First-principles data

formula & symmetry & theory & remark & result \\
\hline
perovskite barium uranate(IV) & Pnma & r²SCAN+rVV10 & - & unit cell volume 341.8 Å³; number of formula units Z 4 \\
hexagonal Ni₃GaTe₂ & P6₃/mmc & r2SCAN & - & unit cell volume 843.8 Å³; number of atoms in the cell 48 \\
rhombohedral potassium lutetium tetrafluoride & R3̄m & PET-MAD-S 1.6 (machine-learned potential) & - & unit cell volume (hexagonal axes) 274.9 Å³; number of atoms in the cell 18 \\
Ta3Zr3GaBi2 & P-62m & r2SCAN & doubtful: the cell's symmetry or starting geometry may have kept it from a lower structure & unit cell volume 189.2 Å³; number of atoms in the cell 9 \\
orthorhombic CsPN₂ & Cmce & r2SCAN & - & unit cell volume (32 atoms) 582.4 Å³ \\
tetragonal Sc₂BiO₂ & I4/mmm & HSE06 & - & unit cell volume (Z = 2) 170.7 Å³; volume per atom 17.07 Å³ \\
tetragonal MgYScAu₂ & I4̄m2 & r2SCAN & - & unit cell volume 222.5 Å³; number of atoms in the cell 10 \\
rhombohedral Bi₂Sn₃Se₆ & R3̄m & optB86b-vdW & - & unit cell volume (hexagonal axes) 924.0 Å³; number of atoms in the cell 33 \\
Rb2HfF4Br2 & C2/m & HSE06 & - & unit cell volume (18 atoms) 473.1 Å³; volume per atom 26.28 Å³ \\
rhombohedral CsRbCdSnCl₆ & R3 & PET-MAD-S 1.6 (machine-learned potential) & - & unit cell volume (hexagonal axes) 933.8 Å³; number of formula units Z 3 \\
rhombohedral BaScSe₂ & R3̄m & PET-OMat-S (machine-learned potential) & - & unit cell volume (hexagonal axes, 12 atoms) 327.3 Å³ \\
Zr3Fe4Ge4 & I4/mmm & r2SCAN & - & unit cell volume 350.7 Å³; number of atoms in the cell 22 \\